First-principles data

| formula | symmetry | functional | result |
|---|---|---|---|
| Ca3In2Al | Cmmm | r²SCAN | energy above hull (E_hull) 50 meV/atom; E_coh 2.89 eV per atom; DOS at the Fermi level 0.43 per eV per atom; unenhanced Sommerfeld coefficient γ 6.06 mJ/(mol K²); D_calc 3.81 g/cc |
| ThGeN | P21/m | r²SCAN | energy above hull (E_hull) 0.0 meV/atom; E_coh 6.18 eV per atom; DOS at the Fermi level 0.35 per eV per atom; unenhanced Sommerfeld coefficient γ 2.46 mJ/(mol K²); D_calc 8.63 g/cc; spin-orbit-corrected formation energy per atom -1.312 eV per atom |
| CaMnFeC2 | I-4m2 | r²SCAN | energy above hull (E_hull) 148 meV/atom; E_coh 5.06 eV per atom; DOS at the Fermi level 0.44 per eV per atom; unenhanced Sommerfeld coefficient γ 5.20 mJ/(mol K²); D_calc 4.83 g/cc |
| La6GeS5 | C2/m | r2SCAN+rVV10 | energy above hull (E_hull) 4 meV/atom; E_coh 5.98 eV per atom; DOS at the Fermi level 0.42 per eV per atom; unenhanced Sommerfeld coefficient γ 11.9 mJ/(mol K²); D_calc 5.63 g/cc |
| La2Ag3AuGa4 | P-4m2 | r²SCAN | energy above hull (E_hull) 68 meV/atom; E_coh 3.62 eV per atom; DOS at the Fermi level 0.59 per eV per atom; unenhanced Sommerfeld coefficient γ 14.0 mJ/(mol K²); D_calc 8.49 g/cc; spin-orbit-corrected formation energy per atom -0.504 eV per atom |
| Sc4RhPd3 | P4/mmm | r²SCAN | energy above hull (E_hull) 4 meV/atom; E_coh 5.18 eV per atom; DOS at the Fermi level 0.58 per eV per atom; unenhanced Sommerfeld coefficient γ 10.96 mJ/(mol K²); D_calc 7.13 g/cc |
| Mn13Ge2 | P-1 | r²SCAN | energy above hull (E_hull) 51 meV/atom; E_coh 3.35 eV per atom; DOS at the Fermi level 0.52 per eV per atom; unenhanced Sommerfeld coefficient γ 18.6 mJ/(mol K²); D_calc 6.43 g/cc |
| CmCu2P2 | P-3m1 | r²SCAN | energy above hull (E_hull) 0.0 meV/atom; E_coh 4.44 eV per atom; DOS at the Fermi level 0.48 per eV per atom; unenhanced Sommerfeld coefficient γ 1.35 ×10⁻⁴ k_B/K per atom; D_calc 8.43 g/cc; M_tot 6.61 μB per formula unit |
| ScMnCoP2 | I-4m2 | r²SCAN | energy above hull (E_hull) 159 meV/atom; E_coh 4.65 eV per atom; DOS at the Fermi level 0.47 per eV per atom; unenhanced Sommerfeld coefficient γ 5.50 mJ/(mol K²); D_calc 5.73 g/cc |
| K2SrZn3F12 | R-3m | r²SCAN | energy above hull (E_hull) 35 meV/atom; E_coh 3.72 eV per atom; DOS at the Fermi level 0.22 per eV per atom; unenhanced Sommerfeld coefficient γ 9.2 mJ/(mol K²); D_calc 3.76 g/cc |
| InRh3O6 | Cmmm | r²SCAN | energy above hull (E_hull) 9 meV/atom; E_coh 4.70 eV per atom; DOS at the Fermi level 0.47 per eV per atom; unenhanced Sommerfeld coefficient γ 11.0 mJ/(mol K²); D_calc 7.65 g/cc |
| LaRh2Zn9 | I41/amd | r²SCAN | energy above hull (E_hull) 10 meV/atom; E_coh 2.74 eV per atom; DOS at the Fermi level 0.42 per eV per atom; unenhanced Sommerfeld coefficient γ 12.0 mJ/(mol K²); D_calc 8.17 g/cc |